Simulation summary

Cu2Ga2Te3S (C2) by r2SCAN+rVV10 => volume of the conventional unit cell 392.5 Å³, number of formula units Z 2
Mg2Be8Se9S (P-4m2) by r2SCAN+rVV10 => unit cell volume (20 atoms) 367.0 Å³